Computed values

DFT (r2SCAN) gives YSbF8 [P2_1/m] (calculated at 300 K) a third-order force as a percentage of the second-order force for classical thermal displacements of 17, a percentage contribution of four-phonon processes to the scattering of heat-carrying phonons of 15 and a wave-like tunneling share of κL in percent of 21. DFT (r2SCAN) gives Gd3Bi5O12 [I-43m] (calculated at 300 K) a third-order force as a percentage of the second-order force for classical thermal displacements of 16, a percentage contribution of four-phonon processes to the scattering of heat-carrying phonons of 8 and a wave-like tunneling share of κL in percent of 30. r2SCAN+U predicts that Co2GeO3 [P-1] (calculated at 300 K) has a third-order force as a percentage of the second-order force for classical thermal displacements of 19, a percentage contribution of four-phonon processes to the scattering of heat-carrying phonons of 7 and a wave-like tunneling share of κL in percent of 7. DFT (r2SCAN) gives beta-sodium disulfide (calculated at 300 K) a third-order force as a percentage of the second-order force for classical thermal displacements of 27, a percentage contribution of four-phonon processes to the scattering of heat-carrying phonons of 16 and a wave-like tunneling share of κL in percent of 11.